{"compound": "BaHgMnCl4", "space_group": "P21/m", "method": "r2SCAN+U+rVV10", "unit cell volume [Å³]": 415.9, "number of atoms in the cell": 14, "volume per atom [Å³]": 29.71}
{"compound": "Ba₅Ga", "space_group": "P4/mmm, no. 123", "method": "PBEsol", "unit cell volume (Z = 1) [Å³]": 291.4}